Calculated properties

With r2SCAN+rVV10, we obtain for C6H4AgNO2 (P21/c) an electron DOS effective mass of 3.9 m₀, an effective density of states in the conduction band at 300 K of 1.9e+20 per cm³, an energy separation between the two lowest conduction bands of 0.00 eV, a valence-band hole effective mass of 25 m₀, a valence band DOS mass of 11 m₀ and a N$_{v}$ at 300 K of 8.9e+20 per cm³.

Calculations on strontium silver fluoride (SrAg$_{5}$F$_{8}$) (I-4m2, tetragonal) with r2SCAN shifted to the HSE06 gap yield a calculated absorption edge offset above E$_{g}$ of 0.05 eV, a photon energy hν at the 10 per micron onset of direct absorption of 1.07 eV and an ideal solar conversion efficiency of a 0.5 micron thick PV cell without phonon-assisted absorption of 29.2 %.

Calculations on ZnAlPS (R3m, rhombohedral) with r2SCAN yield an E$_{hull}$ of 0.0 meV/atom, a cohesion energy of 3.72 eV per atom and a mass density of 3.22 g/cm3.

With r2SCAN, we obtain for Y3InC (Pm-3m) a net transport spin polarization along the majority-spin direction of 0.00 %, a minimum plasma energy ħω_p over all directions of 0.72 eV, an ω$_{p}$ (maximum over directions) of 0.72 eV, a ρλ product of 272.2 10⁻¹⁶ Ω m², a best-axis ρλ product of 272.2 10⁻¹⁶ Ω m² and a (ρλ)_max (worst axis) of 272.2 10⁻¹⁶ Ω m².

Calculations on Zn$_{2}$AsI (I-42d, tetragonal) with r2SCAN+rVV10 yield a formation energy from the elements of -0.4 eV per atom.

Calculations on p-type transport in bismuth scandium sulfide (BiScS$_{3}$) (P2$_{1}$/m, monoclinic) with r2SCAN+SOC (remark: The undoped crystal's own electrons and holes change the coefficient by 10 μV/K or more up to 10¹⁸ per cm³ at 900 K, and the second set's often at heavier doping and lower temperature too. Those values hang on the gap, and on giving electrons and holes the same relaxation time. r2SCAN usually makes a gap too narrow. HSE06 gives these bands a gap of 1.39 eV) yield a Seebeck coefficient at 900 K and a carrier concentration of 1e+18 cm⁻³ of 567 uV/K, a Seebeck coefficient at 900 K and a carrier concentration of 1e+19 cm⁻³ of 448 uV/K, a Seebeck coefficient at 900 K and a carrier concentration of 1e+20 cm⁻³ of 253 uV/K and a Seebeck coefficient at 900 K and a carrier concentration of 1e+21 cm⁻³ of 84 uV/K.

Calculations on rubidium thallium manganese chloride (RbTlMnCl$_{4}$) (P2$_{1}$/m, monoclinic) with r2SCAN+U+rVV10 yield a total magnetic moment per atom of 0.0 Bohr magnetons per atom.

With r2SCAN+SOC, we obtain for ZnSiP (C2/m, monoclinic) (remark: The undoped crystal's own electrons and holes change the coefficient by 10 μV/K or more up to 10¹⁹ per cm³ at 300 K, up to 10²⁰ at 600 K and up to 10²⁰ at 900 K, and the second set's often at heavier doping and lower temperature too. Those values, of which some even have their sign reversed, hang on the overlap, and on giving electrons and holes the same relaxation time. r2SCAN can close a real gap. HSE06 gives these bands a gap of 0.37 eV) a ratio of electrical conductivity to relaxation time at 300 K without doping of 1.6 ×10¹⁸ per Ω m s, a ratio of electrical conductivity to relaxation time at 600 K without doping of 3.7 ×10¹⁸ per Ω m s and a ratio of electrical conductivity to relaxation time at 900 K without doping of 6.7 ×10¹⁸ per Ω m s.